| Compound | Symmetry | Theory | Result |
|---|---|---|---|
| tetragonal MoAl | P4/nmm, No. 129 | PBEsol+DMFT | electronic heat capacity coefficient γ 2.382 mJ/(mol K²) |
| RbMnUS3 | Cmcm | r2SCAN+rVV10 | energy above hull 14 meV/atom; cohesive energy 4.82 eV/atom; states at Fermi level 0.21 per eV per atom; unenhanced Sommerfeld coefficient 2.94 mJ/(mol K²); density 5.09 g/cm³; formation energy with spin-orbit coupling -1.559 eV/atom |
| cubic Nb3Ni | Pm-3n, No. 223 | PBEsol+DMFT | electronic heat capacity coefficient γ 11.636 mJ/(mol K²) |
| cubic Hf3MoCN3 | Pm-3m, No. 221 | PBEsol+DMFT | electronic heat capacity coefficient γ 21.120 mJ/(mol K²) |